First-principles data

- Cs₂RbF₃ (Immm, orthorhombic): r2SCAN meta-GGA ΔE_hull 7 meV/atom, cohesive energy 3.65 eV atom⁻¹, theoretical density 4.42 g cm⁻³